At the r²SCAN level, orthorhombic Ho3Ag4Sn4 (space group Immm) shows a mean atoms-in-molecules (AIM) basin volume for Ho of 18.5 Å^3, a mean atoms-in-molecules (AIM) basin volume for Ag of 21.4 Å^3 and a mean atoms-in-molecules (AIM) basin volume for Sn of 27.7 Å^3. According to r2SCAN+U, SrNpVO6 (space group P312) has a mean atoms-in-molecules (AIM) basin volume for Sr of 17.8 Å^3, a mean atoms-in-molecules (AIM) basin volume for Np of 14.4 Å^3, a mean atoms-in-molecules (AIM) basin volume for V of 6.9 Å^3 and a mean atoms-in-molecules (AIM) basin volume for O of 15.4 Å^3. According to r2SCAN+rVV10, triclinic C12H10N4O3 (space group P-1) has a mean atoms-in-molecules (AIM) basin volume for C of 9.5 Å^3, a mean atoms-in-molecules (AIM) basin volume for H of 5.4 Å^3, a mean atoms-in-molecules (AIM) basin volume for O of 17.0 Å^3 and a mean atoms-in-molecules (AIM) basin volume for N of 11.9 Å^3. According to r2SCAN+rVV10, monoclinic Ag(O2)F2 (space group C2/m) has a mean atoms-in-molecules (AIM) basin volume for Ag of 15.7 Å^3, a mean atoms-in-molecules (AIM) basin volume for O of 14.7 Å^3 and a mean atoms-in-molecules (AIM) basin volume for F of 14.0 Å^3. At the r²SCAN level, monoclinic NaY2OsO6 (space group P21/c) shows a mean atoms-in-molecules (AIM) basin volume for Na of 7.0 Å^3, a mean atoms-in-molecules (AIM) basin volume for Y of 12.6 Å^3, a mean atoms-in-molecules (AIM) basin volume for Os of 10.6 Å^3 and a mean atoms-in-molecules (AIM) basin volume for O of 13.3 Å^3. According to r²SCAN, ScOsGe (space group P-62m) has a mean atoms-in-molecules (AIM) basin volume for Sc of 9.9 Å^3, a mean atoms-in-molecules (AIM) basin volume for Os of 21.5 Å^3 and a mean atoms-in-molecules (AIM) basin volume for Ge of 16.8 Å^3. According to r²SCAN, tetragonal La2TiAu3Ge4 (space group P-4m2) has a mean atoms-in-molecules (AIM) basin volume for La of 22.5 Å^3, a mean atoms-in-molecules (AIM) basin volume for Ti of 12.8 Å^3, a mean atoms-in-molecules (AIM) basin volume for Au of 24.4 Å^3 and a mean atoms-in-molecules (AIM) basin volume for Ge of 19.8 Å^3. At the r²SCAN level, tetragonal YSc2AlO (space group P4/mmm) shows a mean atoms-in-molecules (AIM) basin volume for Y of 16.6 Å^3, a mean atoms-in-molecules (AIM) basin volume for Sc of 13.3 Å^3, a mean atoms-in-molecules (AIM) basin volume for Al of 35.8 Å^3 and a mean atoms-in-molecules (AIM) basin volume for O of 12.2 Å^3. At the r²SCAN level, rhombohedral FrSeF6 (space group R-3m) shows a mean atoms-in-molecules (AIM) basin volume for Fr of 40.8 Å^3, a mean atoms-in-molecules (AIM) basin volume for Se of 7.4 Å^3 and a mean atoms-in-molecules (AIM) basin volume for F of 17.2 Å^3. According to r2SCAN+rVV10, tetragonal Al2SbP (space group I-42d) has a mean atoms-in-molecules (AIM) basin volume for Al of 7.9 Å^3, a mean atoms-in-molecules (AIM) basin volume for Sb of 45.1 Å^3 and a mean atoms-in-molecules (AIM) basin volume for P of 36.6 Å^3. At the r²SCAN level, triclinic NiCu9Au2 (space group P-1) shows a mean atoms-in-molecules (AIM) basin volume for Ni of 11.5 Å^3, a mean atoms-in-molecules (AIM) basin volume for Cu of 11.4 Å^3 and a mean atoms-in-molecules (AIM) basin volume for Au of 17.6 Å^3. According to r²SCAN, orthorhombic Pt2TiSi (space group Cmcm) has a mean atoms-in-molecules (AIM) basin volume for Pt of 20.2 Å^3, a mean atoms-in-molecules (AIM) basin volume for Ti of 10.0 Å^3 and a mean atoms-in-molecules (AIM) basin volume for Si of 9.7 Å^3. According to r2SCAN+U, triclinic Na5V7O14 (space group P1) has a mean atoms-in-molecules (AIM) basin volume for Na of 8.0 Å^3, a mean atoms-in-molecules (AIM) basin volume for V of 7.6 Å^3 and a mean atoms-in-molecules (AIM) basin volume for O of 14.0 Å^3. According to r2SCAN+U+rVV10, LaAg2MnCl8 (space group P-1) has a mean atoms-in-molecules (AIM) basin volume for Ag of 20.6 Å^3, a mean atoms-in-molecules (AIM) basin volume for La of 21.2 Å^3, a mean atoms-in-molecules (AIM) basin volume for Mn of 9.7 Å^3 and a mean atoms-in-molecules (AIM) basin volume for Cl of 27.9 Å^3. According to r²SCAN, tetragonal Ca2NiPd4As3 (space group P-4m2) has a mean atoms-in-molecules (AIM) basin volume for Ca of 13.8 Å^3, a mean atoms-in-molecules (AIM) basin volume for Ni of 14.6 Å^3, a mean atoms-in-molecules (AIM) basin volume for Pd of 20.0 Å^3 and a mean atoms-in-molecules (AIM) basin volume for As of 20.5 Å^3. According to r²SCAN, orthorhombic Cu2NiSe2 (space group Ibam) has a mean atoms-in-molecules (AIM) basin volume for Cu of 12.1 Å^3, a mean atoms-in-molecules (AIM) basin volume for Ni of 11.0 Å^3 and a mean atoms-in-molecules (AIM) basin volume for Se of 20.8 Å^3.